Calculated properties

r²SCAN predicts that HfNb5 (Cmmm) has a unscreened plasma energy of free electrons of 6.37 eV, a least unscreened plasma energy over polarisations of 5.25 eV, a lowest plasmon of 10.17 eV, a plasmonic quality −ε1/ε2 at 633 nm of 0.36, a sunlight absorbed by an opaque piece of 31 % and a daylight through a 10 nm film of 28 %.
r²SCAN predicts that Cu4SrP2 (P42/mnm) has a unscreened plasma energy of free electrons of 3.13 eV, a least unscreened plasma energy over polarisations of 2.63 eV, a lowest plasmon of 15.88 eV, a sunlight absorbed by an opaque piece of 54 %, a daylight through a 10 nm film of 26 % and a width of hyperbolic range of 0.00 eV.
r²SCAN gives SnAg3Ba (Imma) a unscreened plasma energy of free electrons of 3.81 eV, a least unscreened plasma energy over polarisations of 3.26 eV, a lowest plasmon of 9.01 eV, a plasmonic quality −ε1/ε2 at 633 nm of 0.45, a sunlight absorbed by an opaque piece of 40 % and a daylight through a 10 nm film of 36 %.
r²SCAN predicts that Sr2Au3Zn5 (Ibam) has a unscreened plasma energy of free electrons of 4.60 eV, a least unscreened plasma energy over polarisations of 4.13 eV, a lowest plasmon of 10.30 eV, a plasmonic quality −ε1/ε2 at 633 nm of 0.96, a sunlight absorbed by an opaque piece of 26 % and a daylight through a 10 nm film of 29 %.